Q: What does r2SCAN+rVV10 give for TlLaSe2 (Fd-3m)?
A: The magnetic moment is 0.00 μB/formula unit.

Q: What does r²SCAN give for tetragonal Zr4TaN4 (I4/m)?
A: The total magnetic moment is 0.00 μB per formula unit.

Q: What does r²SCAN give for tetragonal Ti2InAs2O (I4/mcm)?
A: The total spin moment is 0.00 μB per formula unit.

Task: estimate the r²SCAN result for orthorhombic Pd2C (Pmmn) (remark: the magnetic order is undecided).
Answer: magnetic moment 0.52 μB/formula unit

Q: What does PBEsol give for trigonal NiAgCu2 (P-3m1) (remark: doubtful)?
A: The net moment per formula unit is 0.18 μB.

Task: estimate the rVV10 result for 1T-vanadium(IV) selenide.
Answer: total spin moment 0.78 μB/formula unit

Task: estimate the r²SCAN result for hexagonal Ta5Ga3C (P6_3/mcm).
Answer: total magnetic moment 0.00 μB per formula unit

Task: estimate the r²SCAN result for trigonal Co3NiAl2Si4 (P3m1).
Answer: total spin moment 0.00 μB per formula unit

Task: estimate the r²SCAN result for rhombohedral RuIO6 (R-3).
Answer: magnetic moment 0.00 μB per formula unit

Task: estimate the r²SCAN result for tetragonal Pt3Al (P4/mbm).
Answer: net magnetic moment 0.00 μB/formula unit

Q: What does rev-vdW-DF2 give for rhombohedral HfSnSe3 (R-3)?
A: The magnetic moment per formula unit is 0.00 μB.

Task: estimate the r2SCAN+rVV10 result for rhombohedral MnRh2TeSe3 (R-3m).
Answer: net magnetic moment 0.00 μB per formula unit

Task: estimate the r²SCAN result for tetragonal Na4CoS4 (P-42_1c).
Answer: M_tot 0.00 μB per formula unit

Q: What does r²SCAN give for orthorhombic ytterbium orthochromite (YbCrO3) (Pnma)?
A: The net magnetisation per formula unit is 0.00 Bohr magnetons.

Task: estimate the r²SCAN result for rhombohedral Na2Pt3Sb (R-3m).
Answer: magnetic moment 0.00 μB per formula unit

Q: What does r²SCAN give for cubic Tl3VSe4 (I-43m)?
A: The magnetic moment per formula unit is 0.00 μB.